{"formula": "Ti3Ir2CoAl3", "sg": "P-62m", "xc": "GGA-PBEsol", "unit-cell volume [Å³]": 129.6, "number of formula units Z": 1}
{"formula": "MgZrPt₂", "sg": "Cmcm, orthorhombic", "xc": "BEEF-vdW", "unit-cell volume [Å³]": 294.6, "number of atoms in the cell": 16, "volume per atom [Å³]": 18.41}
{"formula": "Ca₃Au₂As", "sg": "P3̄m1, trigonal", "xc": "r²SCAN", "unit-cell volume (Z = 1) [Å³]": 141.8, "volume per atom [Å³]": 23.64}
{"formula": "Mg₃La", "sg": "P6₃/mmc, hexagonal", "xc": "r²SCAN", "unit-cell volume (Z = 2) [Å³]": 220.8}
{"formula": "Ag3PSe4", "sg": "I-42m", "xc": "PET-OMAD-S (machine-learned potential)", "unit-cell volume (16 atoms) [Å³]": 387.4, "volume per atom [Å³]": 24.21}
{"formula": "CsRbSrCaAs₂", "sg": "Pmm2, orthorhombic", "xc": "r²SCAN", "unit-cell volume (6 atoms) [Å³]": 230.4}
{"formula": "SiGe", "sg": "Pmma, orthorhombic", "xc": "Tersoff (force field)", "unit-cell volume [Å³]": 85.10, "number of formula units Z": 2}
{"formula": "NaAgCdGeSe₄", "sg": "I4̄, tetragonal", "xc": "WC", "unit-cell volume [Å³]": 431.0, "number of atoms in the cell": 16, "volume per atom [Å³]": 26.94}